Calculated properties

formula, symmetry, functional, enthalpy of formation [eV/atom]
Ba4InO2, Ima2, r2SCAN+rVV10, -1.77
Ag3Au3H4F2, Cm, PET-MAD-S 1.6 (machine-learned potential), -0.23
Mg3Zr2, R-3m, PBEsol, 0.03
InNiF3, Pm-3m, HSE06, -2.10